* Ba2La2Cu2Fe2O11 in P4mm, tetragonal: HSE06 computed gap of one spin 2.40 eV
* Ag2Al2SeS3 in C2, monoclinic, valence-band holes: r²SCAN+SOC highest power factor over relaxation time (300 K) 26 ×10¹⁰ W/(m K² s), highest power factor over relaxation time (600 K) 32 ×10¹⁰ W/(m K² s), highest power factor over relaxation time (900 K) 32 ×10¹⁰ W/(m K² s)